BaAg₂SiSe₄ (space group I222) was studied in r2SCAN and r2SCAN+rVV10 (remark: signs depend on the cell's orientation), where its r41 (ionic) equals -2.31 pm/V, its r52 (ionic) equals -2.19 pm/V and its r63 (ionic) equals -1.25 pm/V. Ba₂VF₆ (space group P2₁/c) was studied in r2SCAN+U, where its formation energy relative to the convex hull equals 37 meV atom⁻¹ and its ρ_calc equals 4.74 g/cm³.